orthorhombic BaGeO₃ by MACE-MPA-0 (machine-learned potential) => unit-cell volume (Z = 4) 355.8 Å³, volume per atom 17.79 Å³
LaPdAs (space group P6₃/mmc) by r2SCAN => unit-cell volume 134.6 Å³, number of atoms in the cell 6
terbium iron garnet (Tb₃Fe₅O₁₂) by r2SCAN => unit-cell volume 1893 Å³, number of formula units Z 8
TiSnO₃Te (space group R-3) by r2SCAN => unit-cell volume (hexagonal axes) 780.5 Å³, number of formula units Z 6, volume per atom 21.68 Å³